Computed values

## Ga3PAs2 in C2
r2SCAN results
min. internuclear distance: 2.370 Å

## Mo4W2TaTi2 in C2/m
r2SCAN results
min. internuclear distance: 2.644 Å